DFT (r2SCAN) run on rhombohedral Gd2MnAl3 [R-3m] finished: shear modulus = 62 GPa, Young's modulus = 146 GPa
DFT (r2SCAN) run on tetragonal V5WRu2 [I4/mmm] finished: shear modulus = 101 GPa, Young's modulus = 269 GPa, Poisson ratio = 0.32, density = 9.82 g/cm³, hydrostatic bulk modulus = 253 GPa, universal anisotropy index = 0.26
DFT (r2SCAN) run on YRuGa3 [Pm-3m] finished: shear modulus = 65.8 GPa, Young's modulus = 167 GPa, Poisson ratio = 0.27, density = 7.63 g/cm³, hydrostatic bulk modulus = 121 GPa, universal anisotropy index = 0.39
r2SCAN+U run on orthorhombic Sr3Fe2O5 [Immm] finished: shear modulus = 60.9 GPa, Young's modulus = 154 GPa, Poisson ratio = 0.26, density = 5.18 g/cm³, hydrostatic bulk modulus = 103 GPa, universal anisotropy index = 0.61
DFT (r2SCAN) run on monoclinic V8GaC4 [C2/m] finished: shear modulus = 88.4 GPa, Young's modulus = 233 GPa, Poisson ratio = 0.32, density = 6.03 g/cm³, hydrostatic bulk modulus = 216 GPa, universal anisotropy index = 1.4
DFT (r2SCAN) run on orthorhombic Gd3NbO7 [Pnma] finished: shear modulus = 74.6 GPa, Young's modulus = 189 GPa, Poisson ratio = 0.27, density = 7.46 g/cm³, hydrostatic bulk modulus = 128 GPa, universal anisotropy index = 0.38
DFT (PBEsol) run on ScGeO [P4/nmm] finished: shear modulus = 51 GPa, Young's modulus = 132 GPa
r2SCAN+D4 run on orthorhombic GeSe [Cmc21] finished: shear modulus = 14 GPa, Young's modulus = 36 GPa
DFT (r2SCAN) run on monoclinic Co3Sn4 [C2/m] finished: shear modulus = 54 GPa
DFT (r2SCAN) run on orthorhombic EuGa2 [Imma] finished: shear modulus = 36.5 GPa, Young's modulus = 89.8 GPa, Poisson ratio = 0.23, density = 7.37 g/cm³, hydrostatic bulk modulus = 55.3 GPa, universal anisotropy index = 0.69
DFT (r2SCAN) run on tetragonal Sr2Ir4GeAs3 [P-4m2] finished: shear modulus = 59.1 GPa, Young's modulus = 156 GPa, Poisson ratio = 0.32, density = 11.1 g/cm³, hydrostatic bulk modulus = 141 GPa, universal anisotropy index = 0.07
DFT (r2SCAN) run on monoclinic Sc3Rh2Ga4 [C2/m] finished: shear modulus = 50.5 GPa, Young's modulus = 132 GPa, Poisson ratio = 0.31, density = 6.74 g/cm³, hydrostatic bulk modulus = 110 GPa, universal anisotropy index = 0.64
r2SCAN+rVV10 run on monoclinic Mg3Te2Se [Cc] finished: shear modulus = 14 GPa, Young's modulus = 39 GPa
DFT (r2SCAN) run on rhombohedral La2ZnPdO6 [R-3] finished: shear modulus = 57.5 GPa, Young's modulus = 155 GPa, Poisson ratio = 0.34, density = 7.33 g/cm³, hydrostatic bulk modulus = 164 GPa, universal anisotropy index = 0.29
r2SCAN+rVV10 run on stannite Ag2CdGeSe4 [I-42m] finished: shear modulus = 12.1 GPa, Young's modulus = 33.8 GPa, Poisson ratio = 0.40, density = 5.72 g/cm³, hydrostatic bulk modulus = 55.4 GPa, universal anisotropy index = 0.70
r2SCAN+rVV10 run on tetragonal ordered Mg0.75Cd0.25Te [P-4m2] finished: shear modulus = 13.2 GPa, Young's modulus = 35.7 GPa, Poisson ratio = 0.35, density = 4.29 g/cm³, hydrostatic bulk modulus = 39.5 GPa, universal anisotropy index = 0.99